Simulation summary

| Formula | Symmetry | Method | Result |
|---|---|---|---|
| Ni7Ti2 | Fmmm | GGA-PBEsol | conventional cell volume 413.5 Å³; number of atoms in the cell 36 |
| AlTi4MgC2 | P-6m2 | GGA-PBEsol | conventional cell volume (Z = 1) 114.9 Å³ |
| SnF4 | C2/c | GGA-PBE | conventional cell volume (Z = 8) 966.4 Å³ |
| L12 NbRu3 | Pm-3m | GGA-PBEsol | conventional cell volume (Z = 1) 57.08 Å³; volume per atom 14.27 Å³ |
| Mg6Ni8Zn8Ge7 | Fm-3m | r²SCAN | conventional cell volume (Z = 4) 1690 Å³; volume per atom 14.57 Å³ |
| GaAu6Ag2Sb | C2 | HSE | conventional cell volume 364.2 Å³; number of formula units Z 2; volume per atom 18.21 Å³ |
| PtCa4 | Pm-3m | GGA-PBEsol | conventional cell volume (Z = 1) 174.8 Å³ |
| Rh2UGe2 | Fmmm | r²SCAN | conventional cell volume (20 atoms) 353.9 Å³ |